Simulation summary

At the r²SCAN level, Ag2CdGeTe2Se2 in C2 (+1.5% (100) biaxial strain, out-of-plane dimension fixed) (remark: without LO-TO splitting) shows a highest zone-center phonon of 243 cm-1.
According to HSE06+D3, Zn2Al2Se3Te2 in P-3m1 (remark: without LO-TO splitting) has a highest zone-center phonon of 470 cm-1.
At the GGA-PBEsol level, VCo3S4 in P-43m (remark: without LO-TO splitting) shows a highest zone-center phonon of 474 cm-1.
At the r²SCAN level, Ag2MnSnS4 in I-42m (remark: without LO-TO splitting) shows a highest zone-center phonon of 327 cm-1.
According to PET-OMAD-S (machine-learned potential), AuCuSc2O4 in P-6m2 (at 4 GPa) (remark: without LO-TO splitting) has a highest zone-center phonon of 743 cm-1.
According to HSE06, K2YO6I in Fm-3m (ε_biax = +1% in the (001) plane) (remark: without LO-TO splitting) has a highest zone-center phonon of 801 cm-1.
According to r2SCAN+U+rVV10, MnSn2(BO3)2 in C2/m (remark: without LO-TO splitting) has a highest zone-center phonon of 1295 cm-1.
According to SevenNet-l3i5 (machine-learned potential), TiMnSb in P4/nmm (remark: without LO-TO splitting) has a highest zone-center phonon of 234 cm-1.
At the GGA-PBEsol level, Y5Ag in P4/mmm (remark: without LO-TO splitting) shows a highest zone-center phonon of 134 cm-1.
According to r2SCAN+U, LaV(PO4)2 in C2 (remark: without LO-TO splitting) has a highest zone-center phonon of 1152 cm-1.
According to GGA-PBEsol, MgLa2Y in P4mm (remark: without LO-TO splitting) has a highest zone-center phonon of 205 cm-1.
According to HSE06, ordered Ga0.25Al0.75Sb0.75As0.25 in Pmm2 (ε_biax = -0.75% in the (100) plane) (remark: without LO-TO splitting) has a highest zone-center phonon of 354 cm-1.